First-principles data

PBEsol run on monoclinic Ni₃CoGe₂Si₂ (Pm) finished: formation energy = -0.47 eV per atom
r²SCAN+rVV10 run on Tl2SrSiO4 (Pmn21) finished: formation energy = -2.25 eV per atom
optB88-vdW run on tetragonal BiBa₂ (I4/mmm) finished: formation energy = -0.88 eV per atom
r²SCAN+D4 run on orthorhombic monocalcium gallate (Pna2₁) finished: formation energy = -2.49 eV per atom
PBEsol run on rhombohedral ordered PbS₀.₂₅Se₀.₂₅Te₀.₅ (R3m) finished: formation energy = -0.28 eV per atom
r2SCAN run on orthorhombic BeZr₄N₂ (Cmcm) finished: formation energy = -1.24 eV per atom
r2SCAN run on orthorhombic AuTi₂C (Cmcm) finished: formation energy = -0.77 eV per atom
LDA run on Hg3STe2 (P63mc) finished: formation energy = -0.14 eV per atom
r²SCAN+rVV10 run on triclinic Pt₁₄CrNb (P1̄) (remark: doubtful: it includes the strain energy of another functional's geometry) finished: formation energy = -0.28 eV per atom
r2SCAN run on orthorhombic Al₃Fe₃Cr₂ (Immm) finished: formation energy = -0.07 eV per atom
r2SCAN run on LaMnCuGe2 (I-4m2) finished: formation energy = -0.61 eV per atom
r2SCAN run on hexagonal In₅IrY₃ (P6̄2m) finished: formation energy = -0.70 eV per atom